DFT results

Task: estimate the HSE result for rhombohedral CaBa$_{2}$B$_{6}$O$_{12}$ (space group No. 148).
Answer: theoretical smallest valence-to-conduction band separation at the same k-point 7.33 eV

Task: estimate the r²SCAN result for rhombohedral Al$_{3}$In$_{2}$As$_{3}$P$_{2}$ (space group No. 160) ((0001) in-plane biaxial strain of -1%).
Answer: lowest q = 0 optical phonon frequency ν$_{opt}$ (minus sign if imaginary) 42.99 cm^-1, one-third of the trace of the high-frequency dielectric tensor 8.720 and mean long-wavelength refractive index 2.953

Q: What does PBEsol+U give for monoclinic RhAg$_{2}$F$_{8}$ (space group No. 12)?
A: The ε$_{∞}$ is 5.31, the lattice contribution to the static dielectric constant is 3.24, the real part of the refractive index is 2.30, the birefringence is 0.721, the sub-bandgap reflectance is 0.156 and the electronic dipole polarizability is 21.7 Å³ per formula unit.

Q: What does r²SCAN give for orthorhombic CuLa$_{2}$SbS$_{5}$ (space group No. 46)?
A: The modulus of the antimony nuclear quadrupole coupling e²Qq/h is 304 MHz and the highest pure quadrupole resonance frequency of antimony is 90.5 MHz.

Q: What does r²SCAN, with independent particles give for skutterudite FeSb$_{3}$?
A: The extinction coefficient k of the film at 248 nm is 2.97 and the film RI at 248 nm is 1.48.

Q: What does GGA-PBEsol give for MoSi2-type AlAu$_{2}$ (space group No. 139) ((001) in-plane biaxial strain of -0.5%)?
A: The lowest q = 0 optical phonon frequency ν$_{opt}$ (minus sign if imaginary) is 91.57 cm^-1.

Q: What does GGA-PBEsol give for Ge2 S1 Se1 Sn2 Te2 (space group R3m, rhombohedral)?
A: The formation enthalpy is -0.2 eV/atom.

Task: estimate the HSE result for B on Si's site in moganite (SiO2) (space group C2/c) (site 8f at 0.17 0.25 0.15) (remark: further charges may be stable).
Answer: ε(0/-) − E$_{v}$ 1.77 eV and E$_{c}$ − ε(0/-) 6.01 eV

Task: estimate the r²SCAN+rVV10 result for monoclinic Sn$_{2}$Mg$_{2}$AsP$_{3}$ (space group No. 5) (temperature: 300 K).
Answer: median mean free path of heat-carrying phonons 220 nm, median phonon group velocity (heat-carrying modes) 2.6 km s⁻¹ and median lifetime of heat-carrying phonons 79 ps

Q: What does r²SCAN give for tetragonal Hg$_{4}$MgTe$_{5}$ (space group No. 119)?
A: The lowest q = 0 optical phonon frequency ν$_{opt}$ (minus sign if imaginary) is 16.09 cm^-1.

Task: estimate the HSE result for MgZn2-type Al$_{2}$Hf.
Answer: formation enthalpy -0.5 eV/atom

Task: estimate the r²SCAN+rVV10 result for Pb2CdS3 (space group Pnma).
Answer: static dielectric constant for point-charge screening 30.5

Task: estimate the r²SCAN+rVV10 result for monoclinic Ta$_{4}$AuCo$_{2}$Se$_{12}$ (space group No. 12).
Answer: 3d orbital population per Co atom (occupied states) 7.8, occupied Co 3d band center relative to the Fermi level -2.24 eV, 5d orbital population per Au atom (occupied states) 9.3, occupied Au 5d band center relative to the Fermi level -5.72 eV, 5d orbital population per Ta atom (occupied states) 3.9 and 4p orbital population per Se atom (occupied states) 4.3

Q: What does r²SCAN with HSE06 band edges give for CaMg(AsO4)F (space group C2/c) (remark: only lower bounds)?
A: The p-type pinning energy E$_{pin}$(p) − E$_{VBM}$ is 1.67 eV and the n-type pinning energy below the conduction band minimum is 1.22 eV.

Q: What does r²SCAN give for hexagonal La$_{2}$O$_{2}$CN$_{2}$ (space group No. 194)?
A: The electric field gradient V$_{zz}$ at La is 8.15 ×10²¹ V/m², the η$_{Q}$(La) is 0.00, the modulus of the lanthanum nuclear quadrupole coupling e²Qq/h is 40.6 MHz, the highest pure quadrupole resonance frequency of lanthanum is 8.70 MHz, the electric field gradient V$_{zz}$ at C is -4.06 ×10²¹ V/m² and the η$_{Q}$(C) is 0.00.

Task: estimate the r²SCAN result for Zr$_{2}$Pr$_{2}$O$_{7}$ pyrochlore.
Answer: B/G 1.87, speed of sound (longitudinal) 6.97 km s⁻¹, transverse sound velocity 3.89 km s⁻¹, mean acoustic wave velocity 4.33 km s⁻¹, T$_{D}$ 533 K and κ$_{L}$,min 1.4 W/mK